First-principles data

DFT (r2SCAN) predicts that half-Heusler HfNiSn [F-43m] has a pressure coefficient of the highest-frequency mode of 2.9 cm-1/GPa, a mode Grüneisen parameter of the highest-frequency phonon of 1.79, a minimum phonon Gruneisen parameter with a low-frequency cutoff of 50 cm-1 of 1.73 and a volumetric elastic modulus of 138 GPa.

DFT (r2SCAN) gives Y2WO6 [P2/c] a pressure coefficient of the highest-frequency mode of 3.4 cm-1/GPa, a mode Grüneisen parameter of the highest-frequency phonon of 0.67, a minimum phonon Gruneisen parameter with a low-frequency cutoff of 50 cm-1 of -0.7 and a volumetric elastic modulus of 163 GPa.

r2SCAN+rVV10 gives In4As3P [Pmm2] a pressure coefficient of the highest-frequency mode of 6.7 cm-1/GPa, a mode Grüneisen parameter of the highest-frequency phonon of 1.35, a minimum phonon Gruneisen parameter with a low-frequency cutoff of 50 cm-1 of -2.1 and a volumetric elastic modulus of 63 GPa.

DFT (r2SCAN) predicts that CsPd2F5 [Imma] has a pressure coefficient of the highest-frequency mode of 9.6 cm-1/GPa, a mode Grüneisen parameter of the highest-frequency phonon of 0.68, a minimum phonon Gruneisen parameter with a low-frequency cutoff of 50 cm-1 of -0.4 and a volumetric elastic modulus of 37 GPa.

DFT (r2SCAN) predicts that Ba3Si4 [P4_2/mnm] has a pressure coefficient of the highest-frequency mode of 4.8 cm-1/GPa, a mode Grüneisen parameter of the highest-frequency phonon of 0.39, a minimum phonon Gruneisen parameter with a low-frequency cutoff of 50 cm-1 of -0.1 and a volumetric elastic modulus of 36 GPa.

r2SCAN+U gives Ba2VO4 [P2_1/c] a pressure coefficient of the highest-frequency mode of 6.8 cm-1/GPa, a mode Grüneisen parameter of the highest-frequency phonon of 0.60, a minimum phonon Gruneisen parameter with a low-frequency cutoff of 50 cm-1 of -0.03 and a volumetric elastic modulus of 67 GPa.

DFT (r2SCAN) predicts that CaAu2O4 [I4_1/a] has a pressure coefficient of the highest-frequency mode of 3.4 cm-1/GPa, a mode Grüneisen parameter of the highest-frequency phonon of 0.61, a minimum phonon Gruneisen parameter with a low-frequency cutoff of 50 cm-1 of 0.2 and a volumetric elastic modulus of 113 GPa.

DFT (r2SCAN) predicts that Nowotny–Juza LiZnN has a pressure coefficient of the highest-frequency mode of 5.6 cm-1/GPa, a mode Grüneisen parameter of the highest-frequency phonon of 1.49, a minimum phonon Gruneisen parameter with a low-frequency cutoff of 50 cm-1 of 1.49 and a volumetric elastic modulus of 129 GPa.